r2SCAN+U run on rhombohedral NaSc2UO6 [R3] finished: magnetization M = 0.10 μ_B/atom
HSE run on (0 0 1)-oriented delta-Y2S3 surface, outermost layer YS, subsurface S, from the bulk band edges finished: surface EA = 3.32 eV
HSE run on hexagonal Li3PdGa2Al3 [P-62m] finished: elastic stiffness c44 = 21.72 GPa, Poisson's ratio (Voigt–Reuss–Hill average) = 0.281, polycrystalline longitudinal elastic wave velocity vl = 5.329 km/s, polycrystalline transverse sound velocity = 2.943 km/s, θD from elastic constants = 392.3 K
HSE run on LiAlGeSi6As2 [P3m1] finished: calculated direct gap Eg^dir = 0.24 eV
HSE06 + spin-orbit coupling run on tetragonal Ba2SrMoO6 [I4/m], electrons finished: 300 K Seebeck coefficient when doped to 1e+18 carriers per cubic centimeter = -559 μV/K, 300 K Seebeck coefficient when doped to 1e+19 carriers per cubic centimeter = -362 μV/K, 300 K Seebeck coefficient when doped to 1e+20 carriers per cubic centimeter = -179 μV/K, 300 K Seebeck coefficient when doped to 1e+21 carriers per cubic centimeter = -62 μV/K
r2SCANh run on Sc16In15AlO48 [R3] finished: calculated electronic band gap Eg with SOC included = 4.88 eV, crystallographic density Dx = 5.61 g/cm3, energy above the convex hull of competing phases = 46 meV per atom
r²SCAN run on monoclinic NaZrVO5 [C2/c] finished: valence-band separation Ev1 − Ev2 = 0.33 eV
HSE12 run on CrIr5 [Cmmm] finished: electronic density of states near the Fermi level (within about 0.2 eV) = 0.471 states/eV per atom, spin polarization around the Fermi energy = 32.12 %, largest on-site spin moment = 2.963 μ_B
r2SCAN+D3(BJ) run on Ta2HfS2Se4 [P3m1], at 1 GPa finished: electronic density of states near the Fermi level (within about 0.2 eV) = 0.553 states/eV per atom
r²SCAN run on Y6MnSn2 [P-62m] finished: DOS at the Fermi level = 0.59 per eV per atom
r²SCAN run on RhSn2 [I4/mcm] finished: average net Bader charge per Rh atom = -0.79 e, average net Bader charge per Sn atom = 0.40 e
r²SCAN run on Ba2Au2SnAs [P-6m2] finished: C11 = 102 GPa, C12 = 53.0 GPa, C13 = 29.4 GPa, C33 = 61.6 GPa, C44 = 24.0 GPa
r2SCAN with HSE06 band edges run on post-aragonite BaCO3, Cl dopant on an O site, Wyckoff position 4e (0.25, 0.55, 0.63), at the chemical potential limit most favorable to the defect (remark: further charges may be stable) finished: defect formation energy ΔHD,q (q = 0, EF = EV) = 3.88 eV, defect formation energy ΔHD,q (q = -1, EF = EV) = 7.77 eV
r²SCAN run on orthorhombic HgZn2S3 [Fdd2] finished: max. EO coefficient rij = 5.98 pm/V, maximum electro-optic figure of merit n³r = 97.8 pm/V, highest n³r normalized by the relative permittivity in the field direction = 8.17 pm/V
r²SCAN run on trigonal Pb2SnS2Te [P-3m1], at a pressure of 2 GPa finished: unit cell dimension a = 4.269 Å, lattice constant c = 10.43 Å, crystallographic density Dx = 7.314 g/cm3, mean nearest-neighbour distance = 2.975 Å, minimum first-shell coordination distance d_min of Sn = 2.912 Å, maximum first-shell Sn–neighbour separation r_max = 2.912 Å
HSE run on LiBeN [P21/c], Co on Li's site finished: (+/0) donor level above the valence band = 2.17 eV, (+/0) donor level below the conduction band = 1.73 eV, (0/-) acceptor level above the valence band = 3.86 eV, (0/-) acceptor level below the conduction band = 0.04 eV
HSE06+BSE run on rhombohedral CaGeC2O6 [R-3] finished: exciton binding energy (lowest direct state) = 0.985 eV, optical gap (lowest bright exciton) = 4.130 eV, absorption edge at α = 10 μm⁻¹ = 3.913 eV, optical reflectivity at a wavelength of 589 nm = 12.27 %, refractive index at 589 nm = 2.078
r2SCAN+rVV10 shifted to the HSE06 gap run on monoclinic SrHg2Cl6 [C2/m] finished: refractive index n (λ → ∞) = 1.86, ion-clamped dielectric constant = 3.45, refractive index at 589 nm = 1.91, optical birefringence (λ → ∞) = 0.162, birefringence Δn at 589 nm = 0.191, Abbe value = 20
r2SCAN+rVV10 run on orthorhombic Ba3BAsS7 [Pnma], temperature: 300 K finished: 50% quantile of the κL-weighted phonon frequency distribution for a 100 nm grain size = 34 cm^-1, 90% quantile of the κL-weighted phonon frequency distribution for a 100 nm grain size = 138 cm^-1
r2SCAN + spin-orbit coupling run on monoclinic C6H10CdCl4N2 [P21/c], electrons finished: 300 K Seebeck coefficient when doped to 1e+18 carriers per cubic centimeter = -524 μV/K, 300 K Seebeck coefficient when doped to 1e+19 carriers per cubic centimeter = -327 μV/K, 300 K Seebeck coefficient when doped to 1e+20 carriers per cubic centimeter = -144 μV/K
r2SCAN+rVV10 run on monoclinic AgCuGa2Te2Se2 [C2] finished: principal component of the electric field gradient at the silver site = -1.85 ×10²¹ V/m², ηQ(Ag) = 0.46, principal component of the electric field gradient at the copper site = 1.43 ×10²¹ V/m², ηQ(Cu) = 0.58, size of the Cu NMR quadrupolar coupling CQ = 7.63 MHz, frequency of the uppermost Cu NQR line = 4.02 MHz
r²SCAN run on orthorhombic CaB2TeO6 [Pna21] finished: magnetization M = 0.00 μ_B/atom
r²SCAN run on orthorhombic Y3AlO6 [Cmc21] finished: volume = 13.0 Å³ per atom
r2SCAN and r2SCAN+rVV10 run on SrCaMgAsP [Cmc21] finished: ion-clamped dielectric constant = 7.34, lattice contribution to the static dielectric constant = 6.88, optical refractive index = 2.71, optical birefringence = 0.042, electronic zero-frequency reflectivity R(0) = 0.212, optical polarizability = 20.8 Å³ per formula unit